Simulation summary

[r²SCAN] monoclinic Tl2MnTi2S6 (C2/m, monoclinic): effective density of valence states at 300 K = 2.8e+19 per cm³, distance to the next valence band of its spin = 0.17 eV, distance to the valence top of the other spin = 0.29 eV
[r²SCAN] hexagonal Cd2PdCuP2 (P-6m2, hexagonal): formation energy = -0.07 eV/atom
[HSE03] C54 titanium digermanide (Fddd, orthorhombic), +0.5% equibiaxial strain in (001): calculated band gap = 0.00 eV; vs measured: unstrained TiGe2 (Fddd): band gap = 0 eV (metallic, no gap)
[r2SCAN+rVV10 and r2SCAN] Ca(OH)2 (P-3m1): electron Frohlich coupling = 2.66, electron polaron binding = 190 meV, electron polaron mass = 0.85 m_e, hole Frohlich coupling = 5.46, hole polaron binding = 406 meV, mean longitudinal polar phonon = 69 meV
[r2SCAN+rVV10] hexagonal CsKAs (0001) (P63/mmc, hexagonal): surface energy = 0.14 J/m2
[r2SCAN+rVV10] Sn4Bi3 (R-3m): bulk modulus = 48 GPa
[r2SCAN+U] NbVO4 (P21/c): volume = 11.1 Å³/atom
[r²SCAN] hexagonal WSi2 (P6222), at 600 K: median free path (heat carriers) = 31 nm, median speed (heat carriers) = 3.7 km/s, median lifetime (heat carriers) = 7.6 ps
[PBEsol] trigonal Mn6CAs2 (P-31m, trigonal), at 10 gigapascals: transverse speed of sound in a polycrystal = 2.701 km/s, elastic Debye temperature = 406.1 K
[r²SCAN] monoclinic Al2B2NAs3 (Cm, monoclinic): lowest optical phonon at the zone centre (negative if imaginary) = 78.51 cm⁻¹
[r2SCAN+rVV10] amorphous As0.4Te0.33Se0.27 (remark: a learned potential made the glass): electronic dielectric constant = 12.1, static dielectric constant = 19.5
[r²SCAN] tetragonal Pd3AgAu4 (I4/mmm, tetragonal) (remark: metallic, and in good metals electrons carry most of the heat): bulk over shear modulus = 4.15, longitudinal sound speed = 3.69 km/s, transverse sound speed = 1.58 km/s, mean sound speed = 1.78 km/s, Debye temperature = 209 K, minimum lattice thermal conductivity = 0.59 W/(m K)